Hg2SiSe4 (space group P-42m, tetragonal), carriers: holes, per-atom: 0.1 / r2SCAN / r2SCAN superconducting transition temperature at a doping of 0.1 holes per atom 2.3 K / Tc (anisotropic, r2SCAN, 0.1 holes/atom) 2.5 K / r2SCAN λep at a hole doping of 0.1 h⁺/atom 0.71 / r2SCAN logarithmically averaged phonon energy ħω_log at a doping of 0.1 holes per atom 6.5 meV